Simulation summary

According to r2SCAN+rVV10 with HSE06 band edges, Cmc21 Al4CO4(110) on P-3m1 La2O2S(0001) has a barrier height for holes going from Al4CO4 to La2O2S of -0.49 eV and a barrier height for electrons going from La2O2S to Al4CO4 of 0.63 eV. According to r2SCAN+rVV10 with HSE06 band edges, the Al2O3 (0001) (R-3c)/AlF3 (0001) (R-3c) heterointerface, lattice match 2 has a barrier height for holes going from Al2O3 to AlF3 of 3.19 eV and a barrier height for electrons going from AlF3 to Al2O3 of 0.643 eV. At the r2SCAN+rVV10 with HSE06 band edges level, the SrTe (100) (Fm-3m)/Ba3SiO5 (001) (I4/mcm) heterointerface shows a barrier height for holes going from SrTe to Ba3SiO5 of 0.75 eV and a barrier height for electrons going from Ba3SiO5 to SrTe of -1.99 eV. At the r2SCAN+rVV10 with HSE06 band edges level, the RuP2 (101) (Pnnm)/LiCoO2 (10-14) (R-3m) heterointerface, lattice match 2 shows a barrier height for holes going from RuP2 to LiCoO2 of 1.84 eV and a barrier height for electrons going from LiCoO2 to RuP2 of -1.37 eV. According to r2SCAN+rVV10 with HSE06 band edges, the BiOCl (001) (P4/nmm)/SrTiO3 (100) (Pm-3m) heterointerface has a barrier height for holes going from BiOCl to SrTiO3 of -1.90 eV and a barrier height for electrons going from SrTiO3 to BiOCl of -1.87 eV. According to r2SCAN+rVV10 with HSE06 band edges, the BaTe2 (101) (I4/mcm)/LiAlGe (110) (F-43m) heterointerface has a barrier height for holes going from BaTe2 to LiAlGe of -0.124 eV and a barrier height for electrons going from LiAlGe to BaTe2 of 0.630 eV. At the r2SCAN+rVV10 with HSE06 band edges level, Pnnm CaCl2(010) on Pmn21 Cu2CdSiS4(110) shows a barrier height for holes going from CaCl2 to Cu2CdSiS4 of -2.83 eV and a barrier height for electrons going from Cu2CdSiS4 to CaCl2 of 1.86 eV. At the r2SCAN+rVV10 with HSE06 band edges level, Pnnm RuSb2(010) on P42/mnm GeO2(110) shows a barrier height for holes going from RuSb2 to GeO2 of 3.31 eV and a barrier height for electrons going from GeO2 to RuSb2 of 0.08 eV. According to r2SCAN+rVV10 with HSE06 band edges, the InGaAs2 (100) (P-4m2) [zincblende (110)]/TiO2 (110) (P42/mnm) heterointerface has a barrier height for holes going from InGaAs2 to TiO2 of 2.07 eV and a barrier height for electrons going from TiO2 to InGaAs2 of -0.747 eV. At the r2SCAN+rVV10 with HSE06 band edges level, the Sm2O2S (0001) (P-3m1)/Ba3Nb2O8 (0001) (R-3m) heterointerface (remark: 4f levels left out) shows a barrier height for holes going from Sm2O2S to Ba3Nb2O8 of 1.91 eV and a barrier height for electrons going from Ba3Nb2O8 to Sm2O2S of -0.351 eV. At the r2SCAN+rVV10 with HSE06 band edges level, the ZrO2 (110) (P21/c)/HfSiO4 (110) (I41/amd) heterointerface shows a barrier height for holes going from ZrO2 to HfSiO4 of 0.92 eV and a barrier height for electrons going from HfSiO4 to ZrO2 of -1.17 eV. According to r2SCAN+rVV10 with HSE06 band edges, I-42d CuAlSe2(101) on P41212 SiO2(100) has a barrier height for holes going from CuAlSe2 to SiO2 of 3.62 eV and a barrier height for electrons going from SiO2 to CuAlSe2 of -1.63 eV. At the r2SCAN+rVV10 with HSE06 band edges level, the LiO (11-20) (P63/mmc)/ZnS (110) (F-43m) heterointerface shows a barrier height for holes going from LiO to ZnS of -0.602 eV and a barrier height for electrons going from ZnS to LiO of 0.356 eV. According to r2SCAN+rVV10 with HSE06 band edges, the NaF (100) (Fm-3m)/OsAl2 (001) (I4/mmm) heterointerface has a barrier height for holes going from NaF to OsAl2 of -8.51 eV and a barrier height for electrons going from OsAl2 to NaF of -0.706 eV. According to r2SCAN+rVV10 with HSE06 band edges, the Cs2PtC2 (10-10) (P-3m1)/ZrO2 (210) (Pca21) heterointerface has a barrier height for holes going from Cs2PtC2 to ZrO2 of 2.83 eV and a barrier height for electrons going from ZrO2 to Cs2PtC2 of -1.16 eV. At the r2SCAN+rVV10 with HSE06 band edges level, the SrV2O6 (100) (Pnma)/SrF2 (111) (Fm-3m) heterointerface, lattice match 2 shows a barrier height for holes going from SrV2O6 to SrF2 of -0.599 eV and a barrier height for electrons going from SrF2 to SrV2O6 of -5.46 eV. According to r2SCAN+rVV10 with HSE06 band edges, Fm-3m Mg2Sn(111) on Pnma PbBi2S4(001) has a barrier height for holes going from Mg2Sn to PbBi2S4 of 1.87 eV and a barrier height for electrons going from PbBi2S4 to Mg2Sn of 0.624 eV. According to r2SCAN+rVV10 with HSE06 band edges, P-3m1 Pr2O2S(0001) on Fd-3m Si(111), fit 2 (remark: 4f levels left out) has a barrier height for holes going from Pr2O2S to Si of -2.25 eV and a barrier height for electrons going from Si to Pr2O2S of 0.512 eV. At the r2SCAN+rVV10 with HSE06 band edges level, F-43m GaSb(110) on Ia-3 Gd2O3(110) (remark: 4f levels left out) shows a barrier height for holes going from GaSb to Gd2O3 of 2.46 eV and a barrier height for electrons going from Gd2O3 to GaSb of -2.32 eV. According to r2SCAN+rVV10 with HSE06 band edges, the NaCl (100) (Fm-3m)/CaGeN2 (001) (I-42d) heterointerface has a barrier height for holes going from NaCl to CaGeN2 of -2.75 eV and a barrier height for electrons going from CaGeN2 to NaCl of -0.0731 eV. According to r2SCAN+rVV10 with HSE06 band edges, the NiWO4 (010) (P2/c)/MgWO4 (010) (P2/c) heterointerface has a barrier height for holes going from NiWO4 to MgWO4 of 0.866 eV and a barrier height for electrons going from MgWO4 to NiWO4 of -0.0609 eV. At the r2SCAN+rVV10 with HSE06 band edges level, P-1 HfZrO4(001) [baddeleyite (001)] on P2/c NiWO4(120) shows a barrier height for holes going from HfZrO4 to NiWO4 of 0.10 eV and a barrier height for electrons going from NiWO4 to HfZrO4 of 1.58 eV. According to r2SCAN+rVV10 with HSE06 band edges, the ZnTe (111)B (F-43m)/CaI2 (0001) (P-3m1) heterointerface has a barrier height for holes going from ZnTe to CaI2 of 2.19 eV and a barrier height for electrons going from CaI2 to ZnTe of -0.0553 eV. According to r2SCAN+rVV10 with HSE06 band edges, the AlSb (110) (F-43m)/Ba2BiSbO6 (10-14) (R-3) heterointerface has a barrier height for holes going from AlSb to Ba2BiSbO6 of 1.51 eV.